First-principles data

Q: What does r2SCAN give for cubic Ti16Fe15Ge in No. 225 (remark: the magnetic order is undecided)?
A: The magnetic moment is 7.26 μB per formula unit.

Q: What does r2SCAN+rVV10 give for monoclinic AgAuBr3Cl in No. 5?
A: The magnetic moment is 0.00 μB per formula unit.

Q: What does PBEsol give for rhombohedral NiFe in No. 166?
A: The magnetic moment is 3.09 μB per formula unit.

Task: estimate the r2SCAN result for tetragonal NbFeRhIr in No. 119.
Answer: magnetic moment 0.00 μB per formula unit

Task: estimate the HSE12 result for cubic Co4Hf3Ga in No. 229 (remark: another spin order may be lower).
Answer: magnetic moment 3.39 μB per formula unit

Task: estimate the rev-vdW-DF2 result for rhombohedral TaBSe in No. 166.
Answer: magnetic moment 0.00 μB per formula unit

Q: What does PBE give for orthorhombic sodium hexachlorozirconate (Na2ZrCl6) in No. 58?
A: The magnetic moment is 0.00 μB per formula unit.

Q: What does r2SCAN give for tetragonal V3Si2 in No. 127?
A: The magnetic moment is 0.8 μB per formula unit.

Task: estimate the r2SCAN result for YFe4P12 in Im-3.
Answer: magnetic moment 0.00 μB per formula unit

Q: What does HSE06 give for monoclinic Co2Pt2Ni3 in No. 12 (remark: doubtful: it relaxed to a cell whose proportions differ from the given one's by over 8%)?
A: The magnetic moment is 7.52 μB per formula unit.

Q: What does r2SCAN give for monoclinic GdFeAl4 in No. 11?
A: The magnetic moment is 0.00 μB per formula unit.

Q: What does r2SCAN+rVV10 give for hexagonal LiGaGe in No. 186?
A: The magnetic moment is 0.00 μB per formula unit.

Q: What does r2SCAN give for monoclinic Ba3VRhO6 in No. 15 (remark: another spin order may be lower)?
A: The magnetic moment is 2.00 μB per formula unit.

Q: What does r2SCAN give for TlYO3 in P63cm?
A: The magnetic moment is 0.00 μB per formula unit.

Task: estimate the r2SCANh result for monoclinic Sr8Hf7TiN16 in No. 12.
Answer: magnetic moment 0.00 μB per formula unit

Task: estimate the r2SCAN result for LiYF4 in I41/a.
Answer: magnetic moment 0.00 μB per formula unit

Q: What does r2SCAN give for trigonal K2PtC2 in No. 164?
A: The magnetic moment is 0.00 μB per formula unit.

Q: What does r2SCAN give for rhombohedral SrAl2As2 in No. 166?
A: The magnetic moment is 0.00 μB per formula unit.

Task: estimate the PBEsol result for V2CoOs in P4/mmm (remark: other calculations of this phase find no net moment).
Answer: magnetic moment 2.38 μB per formula unit

Task: estimate the r2SCAN result for rhombohedral AgNiF3 in No. 167.
Answer: magnetic moment 0.00 μB per formula unit

Q: What does PBEsol give for TiVO4 in C2/m?
A: The magnetic moment is 1.00 μB per formula unit.

Q: What does r2SCAN+rVV10 give for tetragonal LiCd8Be6AlTe16 in No. 81?
A: The magnetic moment is 0.00 μB per formula unit.

Q: What does r2SCAN give for B2 ScRu in No. 221?
A: The magnetic moment is 0.00 μB per formula unit.

Task: estimate the PBEsol result for trigonal NbPb4Se2 in No. 156.
Answer: magnetic moment 0.00 μB per formula unit